compound & space group & method & result \\
\hline
NaLiRa2F6 & P4/mmm & r2SCAN+rVV10 & volume of the conventional unit cell (10 atoms) 142.4 Å³ \\
Tm2O3 & Ia-3 & r²SCAN & volume of the conventional unit cell (Z = 16) 1120 Å³ \\
Al2Ga2STe5 & Cm & SevenNet-l3i5 (machine-learned potential) & volume of the conventional unit cell (20 atoms) 628.2 Å³ \\
TmScS2 & P-3m1 & GGA-PBE & volume of the conventional unit cell 77.28 Å³; number of formula units Z 1 \\
Hf2TiO6 & Pbcn & r2SCAN+rVV10 & volume of the conventional unit cell (36 atoms) 406.4 Å³; volume per atom 11.29 Å³ \\
V5Si & Cmmm & SevenNet-0 (machine-learned potential) & volume of the conventional unit cell 158.7 Å³; number of formula units Z 2 \\
Sr2GeTe3 & P-3m1 & SevenNet-0 (machine-learned potential) & volume of the conventional unit cell 407.7 Å³; number of atoms in the cell 12; volume per atom 33.98 Å³ \\
InGaAs2 & P3m1 & GGA-PBEsol & volume of the conventional unit cell 203.3 Å³; number of formula units Z 2 \\
Cs2Pb2STe2 & C2/m & MACE-MPA-0+D3(BJ) (machine-learned potential) & volume of the conventional unit cell (14 atoms) 604.6 Å³ \\
MgCu5Zn2 & P4/mmm & r²SCAN & volume of the conventional unit cell (8 atoms) 101.9 Å³; volume per atom 12.74 Å³ \\
Ni2AgIn3 & Cmmm & optB88-vdW & volume of the conventional unit cell (12 atoms) 231.6 Å³ \\
Ge2Si2O7 & C2/c & r²SCAN & volume of the conventional unit cell (Z = 4) 677.2 Å³ \\